Simulation summary

## Br6 Sb1 Sn1 Tl1 (P312), (0001) plane strained biaxially by -2.4%
r2SCAN results
strain-induced change in total energy: 3.187 meV/atom
average in-plane stress (σ_xx + σ_yy)/2 (tensile > 0): -0.523 GPa

## RhPdO2 delafossite, uniaxially strained by -0.8% along [0001]
MACE-MPA-0 (machine-learned potential) results
strain-induced change in total energy: 0.563 meV/atom
tension-positive uniaxial stress: -1.799 GPa

## Ga1 Pt2 Sr1 Ti1 (I-4m2), (001) plane strained biaxially by -0.5%
PET-OMAD-S (machine-learned potential) results
strain-induced change in total energy: 0.348 meV/atom
average in-plane stress (σ_xx + σ_yy)/2 (tensile > 0): -0.566 GPa

## InAl3PSb3 (R3m), -3% uniaxial strain along [11-20]
AM05 results
strain-induced change in total energy: 6.695 meV/atom
tension-positive uniaxial stress: -2.535 GPa

## Sb2 Se2 Te1 (R-3m), uniaxially strained by -3% along [11-20]
vdW-DF3-opt1 results
strain-induced change in total energy: 4.975 meV/atom
tension-positive uniaxial stress: -1.886 GPa

## As1 Co1 O4 (C2/m), (100) plane strained biaxially by +2.4%
rVV10 results
strain-induced change in total energy: 16.51 meV/atom
average in-plane stress (σ_xx + σ_yy)/2 (tensile > 0): 9.944 GPa

## As2 Sn2 Te5 (P-3m1), (0001) plane strained biaxially by -1.5%
r2SCAN+rVV10 results
strain-induced change in total energy: 3.507 meV/atom
average in-plane stress (σ_xx + σ_yy)/2 (tensile > 0): -1.266 GPa

## chalcopyrite CuTlTe2, (001) plane strained biaxially by -0.5%
HSE06 results
strain-induced change in total energy: 0.265 meV/atom
average in-plane stress (σ_xx + σ_yy)/2 (tensile > 0): -0.270 GPa

## SrLi2SiTe4 (I-42m), +2.4% biaxial strain in the (001) plane
PBEsol results
strain-induced change in total energy: 5.328 meV/atom
average in-plane stress (σ_xx + σ_yy)/2 (tensile > 0): 1.194 GPa

## cubic zirconium nitride, sheared by +6.75% between the [001] and [110] axes
r2SCAN results
remark: doubtful
strain-induced change in total energy: 20.10 meV/atom

## Ag1 Co4 Ru5 (P4/mmm), uniaxially strained by -1% along [100]
r2SCAN results
remark: doubtful
strain-induced change in total energy: 0.900 meV/atom
tension-positive uniaxial stress: -2.538 GPa

## Al7 In1 N2 P6 (Pmm2), uniaxially strained by +2.4% along [010]
PET-OMAD-S (machine-learned potential) results
strain-induced change in total energy: 4.279 meV/atom
tension-positive uniaxial stress: 3.042 GPa

## Co2 Mg1 Mn1 (P4/mmm), (001) plane strained biaxially by -2.25%
PET-OMat-S (machine-learned potential) results
strain-induced change in total energy: 9.174 meV/atom
average in-plane stress (σ_xx + σ_yy)/2 (tensile > 0): -4.776 GPa

## Mn3Ni5 (Cmmm), -1% uniaxial strain along [010]
MEAM (force field) results
remark: doubtful: it relaxed to a cell whose proportions differ from the given one's by over 8%
strain-induced change in total energy: 0.443 meV/atom
tension-positive uniaxial stress: -1.205 GPa

## Al1 Ga3 N3 P1 (Pm), +1.6% [100] uniaxial strain, lateral dimensions fixed
SevenNet-0 (machine-learned potential) results
strain-induced change in total energy: 1.991 meV/atom
tension-positive uniaxial stress: 2.949 GPa

## cubic cesium lead chloride, (001) plane strained biaxially by +0.5%
r2SCAN results
strain-induced change in total energy: 0.199 meV/atom
average in-plane stress (σ_xx + σ_yy)/2 (tensile > 0): 0.311 GPa

## Ag1 Ca1 F1 Te1 (P4/nmm), uniaxially strained by -0.5% along [001]
PET-MAD-S 1.6 (machine-learned potential) results
strain-induced change in total energy: 0.072 meV/atom
tension-positive uniaxial stress: -0.225 GPa

## CdMgZn3O5 (P1), -1.2% uniaxial strain along [010]
r2SCAN results
strain-induced change in total energy: 0.607 meV/atom
tension-positive uniaxial stress: -1.208 GPa

## MoIr3 (P63/mmc), +2.4% biaxial strain in the (11-20) plane
PET-MAD-S 1.6 (machine-learned potential) results
strain-induced change in total energy: 30.03 meV/atom
average in-plane stress (σ_xx + σ_yy)/2 (tensile > 0): 13.26 GPa

## Ir5GaAl4 (P4/mmm), +4.5% shear strain between [110] and [001]
CHGNet 0.3.0 (machine-learned potential) results
strain-induced change in total energy: 6.077 meV/atom
tangential stress: 3.144 GPa

## Ge1 Hf1 Ir1 Li1 (F-43m), sheared by +1.5% between the [001] and [110] axes
r2SCAN results
strain-induced change in total energy: 1.151 meV/atom
tangential stress: 1.636 GPa

## post-perovskite magnesium metagermanate, (010) plane strained biaxially by +2%
vdW-DF-cx results
strain-induced change in total energy: 9.249 meV/atom
average in-plane stress (σ_xx + σ_yy)/2 (tensile > 0): 8.090 GPa

## UMn2Ge2 (I4/mmm), +3.6% biaxial strain in the (001) plane
MACE-MPA-0 (machine-learned potential) results
strain-induced change in total energy: 14.40 meV/atom
average in-plane stress (σ_xx + σ_yy)/2 (tensile > 0): 3.701 GPa

## Au1 Ta4 (I4/m), (110) plane strained biaxially by +2%
PET-OMAD-S (machine-learned potential) results
strain-induced change in total energy: 9.415 meV/atom
average in-plane stress (σ_xx + σ_yy)/2 (tensile > 0): 4.215 GPa

## Al3 Ni2 (I4/mmm), uniaxially strained by -1.2% along [100]
MEAM (force field) results
strain-induced change in total energy: 0.101 meV/atom
tension-positive uniaxial stress: -0.275 GPa

## Al1 Cd1 N3 Si1 (P2_1), (100) plane strained biaxially by -3%
SevenNet-0 (machine-learned potential) results
strain-induced change in total energy: 21.53 meV/atom
average in-plane stress (σ_xx + σ_yy)/2 (tensile > 0): -9.943 GPa

## In1 Ir1 Mg1 Zr1 (F-43m), uniaxially strained by -1.5% along [110]
MS2 results
strain-induced change in total energy: 1.806 meV/atom
tension-positive uniaxial stress: -2.104 GPa

## Na2CN2 (C2/m), +2% biaxial strain in the (001) plane
PET-OMat-S (machine-learned potential) results
strain-induced change in total energy: 2.422 meV/atom
average in-plane stress (σ_xx + σ_yy)/2 (tensile > 0): 1.386 GPa

## half-Heusler ZrCoBi, uniaxially strained by +1% along [110]
r2SCAN results
strain-induced change in total energy: 0.988 meV/atom
tension-positive uniaxial stress: 1.602 GPa

## Cd2 Hg1 Se1 Te2 (Cm), sheared by +2.25% between the [001] and [010] axes
PET-OMat-S (machine-learned potential) results
strain-induced change in total energy: 1.084 meV/atom
tangential stress: 0.449 GPa

## Cd3ZnS3Te (P3m1), -1.5% biaxial strain in the (0001) plane
Stillinger-Weber (force field) results
strain-induced change in total energy: 5.261 meV/atom
average in-plane stress (σ_xx + σ_yy)/2 (tensile > 0): -2.295 GPa

## Cu1 Ni1 O2 (C2/m), (001) plane strained biaxially by +1%
PET-OMat-S (machine-learned potential) results
strain-induced change in total energy: 1.573 meV/atom
average in-plane stress (σ_xx + σ_yy)/2 (tensile > 0): 2.524 GPa